Mn2F5 [C2/m] by r²SCAN+U → net moment per formula unit 0.00 μB
Rb4SnO4 [P-421c] by DFT-r2SCAN → net moment per formula unit 0.00 μB